Simulation summary

Mn2MoO7Ti (Cm, No. 8) was studied in PBE+U (remark: another spin order may be lower), where its total spin moment equals 10.00 μB/formula unit.
erniggliite (As2S6SnTl2) was studied in r2SCAN+rVV10, where its magnetic moment equals 0.00 μB per formula unit.
Within r2SCAN+rVV10, MnO4Pd (P-1, No. 2) is found to have a net magnetic moment of 0.00 μB per formula unit.
Within DFT-HSE06, As4CdMgSi2 (I-4, No. 82) is found to have a magnetic moment of 0.00 μB/formula unit.
Within DFT-r2SCAN, AsLa3S3 (P213, No. 198) is found to have a magnetic moment of 0.00 μB per formula unit.
Within r2SCAN+rVV10, KAsTe2 (R-3m) is found to have a magnetic moment of 0.00 μB per formula unit.
Cu2HgSnSeS3 (Cm) was studied in DFT-r2SCAN, where its magnetic moment per formula unit equals 0.00 μB.
RuRh4Ni (Pm) was studied in DFT-r2SCAN (remark: another spin order may be lower), where its total magnetic moment equals 1.63 μB per formula unit.
Hf2LiMgSn2 (P-4m2, No. 115) was studied in DFT-PBE, where its magnetic moment per formula unit equals 0.00 μB.
Within DFT-PBE, BaO6RuSrTi (P4mm, No. 99) (remark: doubtful) is found to have a magnetic moment per formula unit of 0.32 μB.
Fe2Si (P-3m1, No. 164) was studied in SCAN+rVV10 (remark: doubtful; other calculations of this phase find no net moment), where its magnetic moment equals 2.00 μB/formula unit.
F12K4Ni3Zn (Im-3m, No. 229) was studied in DFT-r2SCAN (remark: another spin order may be lower), where its total magnetic moment equals 2.02 μB/formula unit.
Within r2SCAN+U, Np2O6Y (P-1, No. 2) is found to have a net moment of 5.00 μB/formula unit.
HNaO8P2V (Pc, No. 7) was studied in r2SCAN+U, where its magnetic moment per formula unit equals 1.00 μB.
C2Mn3MoSi2 (P3m1, No. 156) was studied in DFT-r2SCAN, where its magnetic moment equals 0.00 μB per formula unit.
Within DFT-r2SCAN, Fe2GaZn (I4/mmm, No. 139) is found to have a total magnetic moment of 0.00 μB/formula unit.
Within r2SCAN+rVV10, Bi2PdPtSr (P21/m, No. 11) is found to have a magnetic moment of 0.00 μB/formula unit.
Within DFT-r2SCAN, ClP5Pu6 (C2/m, No. 12) is found to have a magnetic moment of 0.00 μB per formula unit.
Within r2SCAN+rVV10, Be3CuK2P3 (P63mc, No. 186) is found to have a net magnetic moment of 0.00 μB/formula unit.
Al3Bi3Y10 (P-62m, No. 189) was studied in DFT-r2SCAN, where its net moment per formula unit equals 0.62 μB.
WV3O8 (C2/m) was studied in SCAN (remark: another spin order may be lower), where its total spin moment per formula unit equals 5.00 μB.
Ti2PN (P63/mmc) was studied in DFT-r2SCAN, where its total spin moment equals 0.00 μB per formula unit.
AgAlCo (P3m1, No. 156) was studied in DFT (LDA) (remark: another spin order may be lower), where its magnetic moment equals 0.94 μB/formula unit.
Within DFT-PBEsol, Na2TlFeO4 (P2/m) is found to have a net moment per formula unit of 0.00 μB.